Simulation summary

Within r2SCAN+U, LiTiF5 in #15 is found to have a cell volume V of 364.8 Å³, a number of formula units Z of 4 and a volume per atom of 13.03 Å³.
Within DFT (r2SCAN), LaMn10Si2 in #5 is found to have a cell volume V (26 atoms) of 393.6 Å³.
Within PET-OMat-S+D3(BJ) (machine-learned potential), WMo4Se10 in #8 is found to have a cell volume V of 592.7 Å³, a number of formula units Z of 2 and a volume per atom of 19.76 Å³.
MoPt2Cd in #123 was studied in HISS, where its cell volume V (Z = 1) equals 63.10 Å³.
PtNi6Cu in #123 was studied in MACE-MPA-0 (machine-learned potential), where its cell volume V (8 atoms) equals 93.63 Å³.
Within rev-vdW-DF2, MoReSe4 in #187 is found to have a cell volume V (6 atoms) of 121.6 Å³.
Ca2TaIr4Ge3 in P-4m2 was studied in DFT (r2SCAN), where its cell volume V equals 183.8 Å³ and its number of atoms in the cell equals 10.
Sr2Be2Al2O7 in #166 was studied in r2SCAN+rVV10, where its cell volume V (hexagonal axes) equals 575.2 Å³ and its number of formula units Z equals 3.